* K2NiF4-type Ca2GeO4: r²SCAN+rVV10 unit cell volume (Z = 2) 161.6 Å³
* AcPdBi (space group P6_3/mmc, hexagonal): r2SCAN meta-GGA unit cell volume (6 atoms) 172.7 Å³
* Mg4SiN4 (space group P-43m, cubic): r2SCAN meta-GGA conventional cell volume (Z = 1) 102.1 Å³, volume per atom 11.35 Å³
* Zn4SnS3Se2 (space group Imm2, orthorhombic): DFT (PBEsol) cell volume V 363.6 Å³, number of atoms in the cell 20, volume per atom 18.18 Å³
* MnFeP2 (space group Pmc2_1, orthorhombic): r2SCAN meta-GGA cell volume (8 atoms) 94.72 Å³, volume per atom 11.84 Å³
* SnO2 (space group P3_221, trigonal): DFT (PBEsol) volume of the conventional unit cell 146.7 Å³, number of atoms in the cell 9
* Pd2AgS3 (space group P-3m1, trigonal): optB88-vdW volume of the unit cell 222.5 Å³, number of atoms in the cell 12
* LiAgGaBO4 (space group I-4): r2SCAN meta-GGA unit-cell volume (Z = 2) 161.5 Å³
* VCuSn2 (space group P4/mmm, tetragonal): r2SCAN meta-GGA (remark: not the ground state; doubtful) cell volume 70.62 Å³, number of atoms in the cell 4, volume per atom 17.66 Å³
* Au7Ni3 (space group C2/m, monoclinic): MACE-MPA-0 (machine-learned potential) conventional cell volume 319.5 Å³, number of atoms in the cell 20, volume per atom 15.98 Å³
* Sr2YLuAg2Se6 (space group Cm): r2SCAN meta-GGA volume of the conventional unit cell 621.6 Å³, number of formula units Z 2
* Rb2NpSe3 (space group C2/m, monoclinic): r²SCAN+rVV10 conventional cell volume 791.3 Å³, number of formula units Z 4